Computed values

BeLiAs (#129) was studied in a learned potential, harmonic, on a structure that the potential relaxed and DFT didn't, where its ω_upper/ω_lower of the lowest phonon gap (MLIP, 1 if none) equals 1.05, its vibrational zero-point energy calculated with a machine learning force field equals 53.4 meV per atom and its S_vib (298 K, MLIP) equals 66.6 J/(mol K). Within a learned potential, harmonic, on a structure that the potential relaxed and DFT didn't, Zr₅MnBa₂₄O₃₆ (#147) is found to have an ω_upper/ω_lower of the lowest phonon gap (MLIP, 1 if none) of 1.03, a vibrational zero-point energy calculated with a machine learning force field of 44.8 meV per atom and a S_vib (298 K, MLIP) of 1861 J/(mol K). Within PET-MAD, harmonic, on a structure that the potential relaxed and DFT didn't, MoTa₂C₂ (#129) is found to have an ω_upper/ω_lower of the lowest phonon gap (MLIP, 1 if none) of 2.03, a vibrational zero-point energy calculated with a machine learning force field of 58.5 meV per atom and a S_vib (298 K, MLIP) of 125.5 J/(mol K). RhTiS3 (P21/m) was studied in PET-MAD, harmonic, on a structure that the potential relaxed and DFT didn't, where its ω_upper/ω_lower of the lowest phonon gap (MLIP, 1 if none) equals 1.15, its vibrational zero-point energy calculated with a machine learning force field equals 43.5 meV per atom and its S_vib (298 K, MLIP) equals 128.5 J/(mol K). Sc₂SrSiO₆ (#14) was studied in PET-MAD, harmonic, on a structure that the potential relaxed and DFT didn't, where its ω_upper/ω_lower of the lowest phonon gap (MLIP, 1 if none) equals 1.07, its vibrational zero-point energy calculated with a machine learning force field equals 74.1 meV per atom and its S_vib (298 K, MLIP) equals 179 J/(mol K). Zr3NbNi2N (Fd-3m) (element: Nb) was studied in a learned potential, harmonic, on a structure that the potential relaxed and DFT didn't, where its ω_upper/ω_lower of the lowest phonon gap (MLIP, 1 if none) equals 1.7, its vibrational zero-point energy calculated with a machine learning force field equals 40.8 meV per atom, its S_vib (298 K, MLIP) equals 199.5 J/(mol K), its average vibrational frequency of Nb from a machine-learning potential equals 168 cm^-1 and its 1D u_rms (Nb, 298 K, ML potential) equals 0.071 Å. Within a learned potential, harmonic, on a structure that the potential relaxed and DFT didn't, GaBe₂LiTe₄ (#121) is found to have an ω_upper/ω_lower of the lowest phonon gap (MLIP, 1 if none) of 1.38, a vibrational zero-point energy calculated with a machine learning force field of 42.9 meV per atom and a S_vib (298 K, MLIP) of 248.0 J/(mol K). Gd₂Ca₂O₅ (#12) was studied in PET-OMat, harmonic, on a structure that the potential relaxed and DFT didn't, where its ω_upper/ω_lower of the lowest phonon gap (MLIP, 1 if none) equals 1, its vibrational zero-point energy calculated with a machine learning force field equals 50.2 meV per atom and its S_vib (298 K, MLIP) equals 214.2 J/(mol K). MoCu₄O₅ (#90) was studied in PET-MAD, harmonic, on a structure that the potential relaxed and DFT didn't, where its ω_upper/ω_lower of the lowest phonon gap (MLIP, 1 if none) equals 1.46, its vibrational zero-point energy calculated with a machine learning force field equals 59.5 meV per atom and its S_vib (298 K, MLIP) equals 252 J/(mol K). Mn₄NiO₅ (#166) (element: O) was studied in a learned potential, harmonic, on a structure that the potential relaxed and DFT didn't, where its ω_upper/ω_lower of the lowest phonon gap (MLIP, 1 if none) equals 1, its vibrational zero-point energy calculated with a machine learning force field equals 53.9 meV per atom, its S_vib (298 K, MLIP) equals 211 J/(mol K), its average vibrational frequency of O from a machine-learning potential equals 378 cm^-1 and its 1D u_rms (O, 298 K, ML potential) equals 0.074 Å. Within PET-MAD, harmonic, on a structure that the potential relaxed and DFT didn't, Mg₅SrGe₃ (#62) is found to have an ω_upper/ω_lower of the lowest phonon gap (MLIP, 1 if none) of 1.06, a vibrational zero-point energy calculated with a machine learning force field of 33.2 meV per atom and a S_vib (298 K, MLIP) of 288.0 J/(mol K). Within PET-MAD, harmonic, on a structure that the potential relaxed and DFT didn't, Ga₂FeS₅ (#31) is found to have an ω_upper/ω_lower of the lowest phonon gap (MLIP, 1 if none) of 1, a vibrational zero-point energy calculated with a machine learning force field of 47.6 meV per atom and a S_vib (298 K, MLIP) of 199.2 J/(mol K). Ti5Sn3 (P63/mcm) was studied in a learned potential, harmonic, on a structure that the potential relaxed and DFT didn't, where its ω_upper/ω_lower of the lowest phonon gap (MLIP, 1 if none) equals 1, its vibrational zero-point energy calculated with a machine learning force field equals 34.0 meV per atom and its S_vib (298 K, MLIP) equals 250.4 J/(mol K). AlGa₄LuLa₂O₁₂ (#142) was studied in a learned potential, harmonic, on a structure that the potential relaxed and DFT didn't, where its ω_upper/ω_lower of the lowest phonon gap (MLIP, 1 if none) equals 1, its vibrational zero-point energy calculated with a machine learning force field equals 68.9 meV per atom and its S_vib (298 K, MLIP) equals 366 J/(mol K). Within PET-MAD, harmonic, on a structure that the potential relaxed and DFT didn't, AgMg₃Sb₃ (#8) is found to have an ω_upper/ω_lower of the lowest phonon gap (MLIP, 1 if none) of 1, a vibrational zero-point energy calculated with a machine learning force field of 25.2 meV per atom and a S_vib (298 K, MLIP) of 280.7 J/(mol K). InMg₃Sr (#129) was studied in a learned potential, harmonic, on a structure that the potential relaxed and DFT didn't, where its ω_upper/ω_lower of the lowest phonon gap (MLIP, 1 if none) equals 1, its vibrational zero-point energy calculated with a machine learning force field equals 26.4 meV per atom and its S_vib (298 K, MLIP) equals 189.5 J/(mol K). Within a learned potential, harmonic, on a structure that the potential relaxed and DFT didn't, LiKSO₄ (#33) is found to have an ω_upper/ω_lower of the lowest phonon gap (MLIP, 1 if none) of 1.67, a vibrational zero-point energy calculated with a machine learning force field of 87.4 meV per atom and a S_vib (298 K, MLIP) of 143.5 J/(mol K). Within a learned potential, harmonic, on a structure that the potential relaxed and DFT didn't, Ca9FeO10 (C2/m) (element: Fe) is found to have an ω_upper/ω_lower of the lowest phonon gap (MLIP, 1 if none) of 1, a vibrational zero-point energy calculated with a machine learning force field of 56.0 meV per atom, a S_vib (298 K, MLIP) of 394 J/(mol K), an average vibrational frequency of Fe from a machine-learning potential of 160 cm^-1 and a 1D u_rms (Fe, 298 K, ML potential) of 0.084 Å. Within PET-MAD, harmonic, on a structure that the potential relaxed and DFT didn't, GaAuBaSe₃ (#12) is found to have an ω_upper/ω_lower of the lowest phonon gap (MLIP, 1 if none) of 1.35, a vibrational zero-point energy calculated with a machine learning force field of 22.8 meV per atom and a S_vib (298 K, MLIP) of 265.2 J/(mol K). Within PET-MAD, harmonic, on a structure that the potential relaxed and DFT didn't, Mo₄Te₃ (#11) is found to have an ω_upper/ω_lower of the lowest phonon gap (MLIP, 1 if none) of 1, a vibrational zero-point energy calculated with a machine learning force field of 23.7 meV per atom and a S_vib (298 K, MLIP) of 284.9 J/(mol K). Ti₂Cu₃Na₆GeO₁₂ (#12) was studied in a learned potential, harmonic, on a structure that the potential relaxed and DFT didn't, where its ω_upper/ω_lower of the lowest phonon gap (MLIP, 1 if none) equals 1, its vibrational zero-point energy calculated with a machine learning force field equals 62.9 meV per atom and its S_vib (298 K, MLIP) equals 446 J/(mol K). Within PET-MAD, harmonic, on a structure that the potential relaxed and DFT didn't, MgTa2O5 (Cmc21) is found to have an ω_upper/ω_lower of the lowest phonon gap (MLIP, 1 if none) of 1.1, a vibrational zero-point energy calculated with a machine learning force field of 69.6 meV per atom and a S_vib (298 K, MLIP) of 142.4 J/(mol K). BiHf (#63) was studied in a learned potential, harmonic, on a structure that the potential relaxed and DFT didn't, where its ω_upper/ω_lower of the lowest phonon gap (MLIP, 1 if none) equals 1, its vibrational zero-point energy calculated with a machine learning force field equals 19.3 meV per atom and its S_vib (298 K, MLIP) equals 88.2 J/(mol K). LaGeTaO₆ (#149) was studied in a learned potential, harmonic, on a structure that the potential relaxed and DFT didn't, where its ω_upper/ω_lower of the lowest phonon gap (MLIP, 1 if none) equals 1.09, its vibrational zero-point energy calculated with a machine learning force field equals 69.2 meV per atom and its S_vib (298 K, MLIP) equals 177.3 J/(mol K). Fe₃SrNa₄P₄O₁₆ (#14) was studied in a learned potential, harmonic, on a structure that the potential relaxed and DFT didn't, where its ω_upper/ω_lower of the lowest phonon gap (MLIP, 1 if none) equals 1.2, its vibrational zero-point energy calculated with a machine learning force field equals 79.9 meV per atom and its S_vib (298 K, MLIP) equals 560 J/(mol K). InSb₂S₄Cl (#12) (element: Cl) was studied in a learned potential, harmonic, on a structure that the potential relaxed and DFT didn't, where its ω_upper/ω_lower of the lowest phonon gap (MLIP, 1 if none) equals 1, its vibrational zero-point energy calculated with a machine learning force field equals 32.8 meV per atom, its S_vib (298 K, MLIP) equals 275.2 J/(mol K), its average vibrational frequency of Cl from a machine-learning potential equals 117 cm^-1 and its 1D u_rms (Cl, 298 K, ML potential) equals 0.142 Å. ZrAu₂NiO₄ (#6) was studied in PET-OMat, harmonic, on a structure that the potential relaxed and DFT didn't, where its ω_upper/ω_lower of the lowest phonon gap (MLIP, 1 if none) equals 1, its vibrational zero-point energy calculated with a machine learning force field equals 52.9 meV per atom and its S_vib (298 K, MLIP) equals 210.4 J/(mol K). Ba₂₃HgSb₈B₈O₂₄ (#156) was studied in a learned potential, harmonic, on a structure that the potential relaxed and DFT didn't, where its ω_upper/ω_lower of the lowest phonon gap (MLIP, 1 if none) equals 1.98, its vibrational zero-point energy calculated with a machine learning force field equals 59.0 meV per atom and its S_vib (298 K, MLIP) equals 1984 J/(mol K). AuNaGe₂Cl₆ (#205) was studied in a learned potential, harmonic, on a structure that the potential relaxed and DFT didn't, where its ω_upper/ω_lower of the lowest phonon gap (MLIP, 1 if none) equals 1.07, its vibrational zero-point energy calculated with a machine learning force field equals 30.8 meV per atom and its S_vib (298 K, MLIP) equals 391 J/(mol K). Within a learned potential, harmonic, on a structure that the potential relaxed and DFT didn't, hexagonal Gd₂O₃ is found to have an ω_upper/ω_lower of the lowest phonon gap (MLIP, 1 if none) of 1, a vibrational zero-point energy calculated with a machine learning force field of 53.5 meV per atom and a S_vib (298 K, MLIP) of 120.5 J/(mol K). In experiments on Gd2O3 (cubic, Ia-3), the standard entropy is 151 J/(mol K) (298 K). MgCu₂Y₂S₅ (#12) was studied in PET-MAD, harmonic, on a structure that the potential relaxed and DFT didn't, where its ω_upper/ω_lower of the lowest phonon gap (MLIP, 1 if none) equals 1, its vibrational zero-point energy calculated with a machine learning force field equals 35.0 meV per atom and its S_vib (298 K, MLIP) equals 319 J/(mol K). Within PET-MAD, harmonic, on a structure that the potential relaxed and DFT didn't, TiGa₂BaO₆ (#160) is found to have an ω_upper/ω_lower of the lowest phonon gap (MLIP, 1 if none) of 1, a vibrational zero-point energy calculated with a machine learning force field of 64.7 meV per atom and a S_vib (298 K, MLIP) of 195 J/(mol K).